Calculated properties

We ran r²SCAN+rVV10 on KRbSSe₂Sn (P1̄, no. 2) and found that its electric field gradient (EFG) V_zz at rubidium nuclei is -2.94 ×10²¹ V/m², its η of the EFG at Rb is 0.71, its absolute value of eQV_zz/h at the rubidium nucleus is 9.48 MHz, its Rb NQR frequency ν_NQR (highest line) is 5.12 MHz, its electric field gradient (EFG) V_zz at potassium nuclei is 0.75 ×10²¹ V/m² and its η of the EFG at K is 0.34.
When Ge₃Ir₄La₂Sc (P4̄m2, no. 115) is calculated with DFT (r2SCAN), the electric field gradient (EFG) V_zz at lanthanum nuclei is 6.57 ×10²¹ V/m², the η of the EFG at La is 0.84, the absolute value of eQV_zz/h at the lanthanum nucleus is 32.7 MHz, the La NQR frequency ν_NQR (highest line) is 6.48 MHz, the electric field gradient (EFG) V_zz at scandium nuclei is 1.38 ×10²¹ V/m² and the η of the EFG at Sc is 0.00.
When Ag₂Br₈PbRu (P2/m, no. 10) is calculated with r²SCAN+rVV10, the electric field gradient (EFG) V_zz at silver nuclei is -1.70 ×10²¹ V/m², the η of the EFG at Ag is 0.67, the electric field gradient (EFG) V_zz at lead nuclei is 15.4 ×10²¹ V/m², the η of the EFG at Pb is 0.21, the electric field gradient (EFG) V_zz at ruthenium nuclei is 9.23 ×10²¹ V/m² and the η of the EFG at Ru is 0.59.
When CsCu₂I₃ (Cmcm, no. 63) is calculated with r²SCAN+rVV10, the electric field gradient (EFG) V_zz at cesium nuclei is 2.46 ×10²¹ V/m², the η of the EFG at Cs is 0.35, the absolute value of eQV_zz/h at the cesium nucleus is 0.204 MHz, the Cs NQR frequency ν_NQR (highest line) is 0.043 MHz, the electric field gradient (EFG) V_zz at copper nuclei is -1.52 ×10²¹ V/m² and the η of the EFG at Cu is 0.72.